monoclinic Ba13In14OSe12 [No. 8]
functional: r2SCAN+rVV10
net magnetic moment μ: 0.00 μB/atom

tetragonal GdAgOSe [No. 129], biaxial ε∥ = +3%, (001) plane
functional: DFT (PBEsol)
net magnetic moment μ: 1.75 μB/atom